First-principles data

1. CdZn4Al2 (space group C2/m): r2SCAN lowest optical phonon at the zone centre (negative if imaginary) 34.95 cm⁻¹
2. InCmS3 (space group Pmc21): r2SCAN formation energy -1.50 eV per atom
3. BaBAsO5 (space group P3121), holes: r²SCAN + SOC Seebeck coefficient at 900 K (doping 1e+18 per cm³) 740 μV/K, Seebeck coefficient at 900 K (doping 1e+19 per cm³) 542 μV/K, Seebeck coefficient at 900 K (doping 1e+20 per cm³) 342 μV/K, Seebeck coefficient at 900 K (doping 1e+21 per cm³) 132 μV/K
4. La2Au3GaAl4 (space group P-4m2): r2SCAN mean Bader charge (La) 1.55 e, mean Bader charge (Au) -2.68 e, mean Bader charge (Ga) -1.02 e, mean Bader charge (Al) 1.49 e